| Crystal | Symmetry | Method | Result | measured |
|---|---|---|---|---|
| tetragonal HfNbGe2Sb2 | P4mm | r2SCAN | energy above hull 1 meV/atom; cohesive energy 4.72 eV/atom; states at Fermi level 0.27 per eV per atom; unenhanced Sommerfeld coefficient 3.84 mJ/(mol K²); density 9.18 g/cm³; formation energy with spin-orbit coupling -0.446 eV/atom | - |
| orthorhombic Sc6RuCu5 | Cmmm | r2SCAN | energy above hull 5 meV/atom; cohesive energy 4.50 eV/atom; states at Fermi level 0.71 per eV per atom; unenhanced Sommerfeld coefficient 19.9 mJ/(mol K²); density 5.65 g/cm³ | - |
| orthorhombic Ca3Ir2In3 | Pnma | r2SCAN | energy above hull 35 meV/atom; cohesive energy 4.00 eV/atom; states at Fermi level 0.50 per eV per atom; unenhanced Sommerfeld coefficient 9.44 mJ/(mol K²); density 7.15 g/cm³; formation energy with spin-orbit coupling -0.530 eV/atom | - |
| hexagonal ZrCu4Al | P6/mmm | r2SCAN | energy above hull 113 meV/atom; cohesive energy 4.32 eV/atom; states at Fermi level 0.62 per eV per atom; unenhanced Sommerfeld coefficient 8.76 mJ/(mol K²); density 7.28 g/cm³ | - |
| tetragonal Ti5MnRh4 | P4/mmm | r2SCAN | energy above hull 19 meV/atom; cohesive energy 5.54 eV/atom; states at Fermi level 0.48 per eV per atom; unenhanced Sommerfeld coefficient 11.4 mJ/(mol K²); density 8.14 g/cm³ | - |
| hexagonal Mg4IrPtGe2 | P-6m2 | r2SCAN | energy above hull 0.0 meV/atom; cohesive energy 4.01 eV/atom; states at Fermi level 0.16 per eV per atom; unenhanced Sommerfeld coefficient 3.04 mJ/(mol K²); density 7.51 g/cm³; formation energy with spin-orbit coupling -0.577 eV/atom | - |
| tetragonal BaScAs | P4/nmm | r²SCAN+rVV10 | energy above hull 27 meV/atom; cohesive energy 4.28 eV/atom; states at Fermi level 0.73 per eV per atom; unenhanced Sommerfeld coefficient 5.13 mJ/(mol K²); density 4.31 g/cm³ | - |
| monoclinic YMg3Co | P21/m | r2SCAN | energy above hull 111 meV/atom; cohesive energy 2.78 eV/atom; states at Fermi level 0.56 per eV per atom; unenhanced Sommerfeld coefficient 6.60 mJ/(mol K²); density 3.42 g/cm³ | - |
| orthorhombic Sc12Co5Bi | Immm | r2SCAN | energy above hull 0.0 meV/atom; cohesive energy 4.41 eV/atom; states at Fermi level 0.61 per eV per atom; unenhanced Sommerfeld coefficient 25.7 mJ/(mol K²); density 4.89 g/cm³; formation energy with spin-orbit coupling -0.279 eV/atom | - |
| Sr8Si11 | Imm2 | r2SCAN | energy above hull 27 meV/atom; cohesive energy 3.92 eV/atom; states at Fermi level 0.47 per eV per atom; unenhanced Sommerfeld coefficient 21.1 mJ/(mol K²); density 3.42 g/cm³ | - |
| tetragonal Hf4ZrFe5 | P4/mmm | r2SCAN | energy above hull 89 meV/atom; cohesive energy 5.55 eV/atom; states at Fermi level 0.33 per eV per atom; unenhanced Sommerfeld coefficient 7.9 mJ/(mol K²); density 11.6 g/cm³; formation energy with spin-orbit coupling -0.118 eV/atom | - |
| tetragonal Pd9Ga2Sb | P4/mmm | r2SCAN | energy above hull 43 meV/atom; cohesive energy 4.20 eV/atom; states at Fermi level 0.67 per eV per atom; unenhanced Sommerfeld coefficient 19.0 mJ/(mol K²); density 11.12 g/cm³; formation energy with spin-orbit coupling -0.436 eV/atom | - |
| tetragonal YRuRhSi2 | I-4m2 | r2SCAN | energy above hull 0.0 meV/atom; cohesive energy 6.15 eV/atom; states at Fermi level 0.32 per eV per atom; unenhanced Sommerfeld coefficient 3.75 mJ/(mol K²); density 7.07 g/cm³ | - |
| rhombohedral Fe6IrGa | R-3m | r2SCAN | energy above hull 28 meV/atom; cohesive energy 4.87 eV/atom; states at Fermi level 0.49 per eV per atom; unenhanced Sommerfeld coefficient 9.20 mJ/(mol K²); density 9.91 g/cm³; formation energy with spin-orbit coupling -0.120 eV/atom | - |
| monoclinic Ba12Pt5Au | C2/m | r²SCAN+rVV10 | energy above hull 2 meV/atom; cohesive energy 4.04 eV/atom; states at Fermi level 0.54 per eV per atom; unenhanced Sommerfeld coefficient 22.9 mJ/(mol K²); density 5.77 g/cm³; formation energy with spin-orbit coupling -0.603 eV/atom | - |
| hexagonal Gd2Co2Br | P-6m2 | r2SCAN | energy above hull 0.0 meV/atom; cohesive energy 4.46 eV/atom; states at Fermi level 1.09 per eV per atom; unenhanced Sommerfeld coefficient 12.90 mJ/(mol K²); density 7.60 g/cm³ | - |
| cubic Sr2SnRuO6 | Fm-3m | r2SCAN | energy above hull 76 meV/atom; cohesive energy 5.21 eV/atom; states at Fermi level 0.06 per eV per atom; unenhanced Sommerfeld coefficient 1.5 mJ/(mol K²); density 6.34 g/cm³; formation energy with spin-orbit coupling -2.189 eV/atom | - |
| tetragonal Ca2MgRh5Si2 | P4/mbm | r2SCAN | energy above hull 5 meV/atom; cohesive energy 5.03 eV/atom; states at Fermi level 0.37 per eV per atom; unenhanced Sommerfeld coefficient 8.7 mJ/(mol K²); density 6.88 g/cm³ | - |
| monoclinic Au6Sn2Si | P21/c | r2SCAN | energy above hull 95 meV/atom; cohesive energy 3.50 eV/atom; states at Fermi level 0.36 per eV per atom; unenhanced Sommerfeld coefficient 7.74 mJ/(mol K²); density 13.24 g/cm³; formation energy with spin-orbit coupling 0.025 eV/atom | - |
| monoclinic Sr4LaCo5O15 | C2 | r²SCAN+U | energy above hull 46 meV/atom; states at Fermi level 0.13 per eV per atom; unenhanced Sommerfeld coefficient 7.8 mJ/(mol K²); density 5.94 g/cm³ | - |
| hexagonal Cu6GaGe | P-6m2 | r2SCAN | energy above hull 16 meV/atom; cohesive energy 3.80 eV/atom; states at Fermi level 0.30 per eV per atom; unenhanced Sommerfeld coefficient 5.68 mJ/(mol K²); density 8.87 g/cm³ | - |
| CuAu4Si | P4/mmm | r2SCAN | energy above hull 98 meV/atom; cohesive energy 3.64 eV/atom; states at Fermi level 0.38 per eV per atom; unenhanced Sommerfeld coefficient 5.46 mJ/(mol K²); density 13.79 g/cm³; formation energy with spin-orbit coupling 0.057 eV/atom | - |
| ReB2-type WB2 | P63/mmc | r2SCAN | energy above hull 0.0 meV/atom; cohesive energy 7.15 eV/atom; states at Fermi level 0.11 per eV per atom; unenhanced Sommerfeld coefficient 0.75 mJ/(mol K²); density 11.93 g/cm³; formation energy with spin-orbit coupling -0.356 eV/atom | WB2 (hexagonal): density = 12.75 g/cm³ |
| tetragonal Ni12SiAs3 | P4/mmm | r2SCAN | energy above hull 58 meV/atom; cohesive energy 4.51 eV/atom; states at Fermi level 0.74 per eV per atom; unenhanced Sommerfeld coefficient 28.0 mJ/(mol K²); density 9.03 g/cm³ | - |
| TaNb14Ir | Cmmm | r2SCAN | energy above hull 15 meV/atom; cohesive energy 6.68 eV/atom; states at Fermi level 1.13 per eV per atom; unenhanced Sommerfeld coefficient 42.7 mJ/(mol K²); density 9.83 g/cm³; formation energy with spin-orbit coupling -0.116 eV/atom | - |
| rhombohedral Ag2CdPuO6 | R-3 | r2SCAN | energy above hull 102 meV/atom; cohesive energy 4.01 eV/atom; states at Fermi level 0.41 per eV per atom; unenhanced Sommerfeld coefficient 9.6 mJ/(mol K²); density 8.22 g/cm³; formation energy with spin-orbit coupling -1.369 eV/atom | - |
| monoclinic Sc4V2In3N3 | C2/c | r2SCAN | energy above hull 72 meV/atom; cohesive energy 5.07 eV/atom; states at Fermi level 0.35 per eV per atom; unenhanced Sommerfeld coefficient 10.0 mJ/(mol K²); density 5.85 g/cm³ | - |
| tetragonal Mg2RhBi | P4/mmm | r2SCAN | energy above hull 94 meV/atom; cohesive energy 3.10 eV/atom; states at Fermi level 0.35 per eV per atom; unenhanced Sommerfeld coefficient 3.24 mJ/(mol K²); density 7.32 g/cm³; formation energy with spin-orbit coupling -0.297 eV/atom | - |
| trigonal BaSrAu | P3m1 | r²SCAN+rVV10 | energy above hull 51 meV/atom; cohesive energy 3.15 eV/atom; states at Fermi level 1.06 per eV per atom; unenhanced Sommerfeld coefficient 7.50 mJ/(mol K²); density 5.20 g/cm³; formation energy with spin-orbit coupling -0.491 eV/atom | - |
| Ce2SiI2 | P-3m1 | r²SCAN+rVV10 | energy above hull 13 meV/atom; cohesive energy 4.55 eV/atom; states at Fermi level 0.36 per eV per atom; unenhanced Sommerfeld coefficient 4.30 mJ/(mol K²); density 5.17 g/cm³ | - |
| rhombohedral Cu6Zn8Ge | R-3 | r2SCAN | energy above hull 79 meV/atom; cohesive energy 2.63 eV/atom; states at Fermi level 0.26 per eV per atom; unenhanced Sommerfeld coefficient 9.2 mJ/(mol K²); density 7.62 g/cm³ | - |
| LaYNi2B2N2 | P4mm | r2SCAN | energy above hull 44 meV/atom; cohesive energy 6.00 eV/atom; states at Fermi level 0.41 per eV per atom; unenhanced Sommerfeld coefficient 7.84 mJ/(mol K²); density 6.70 g/cm³ | - |